When 193Ir Mössbauer spectroscopy of IrRu4Y2B4 (space group Fmmm) is calculated with DFT (r2SCAN), the Ir isomer shift relative to Ir metal is 0.70 mm/s.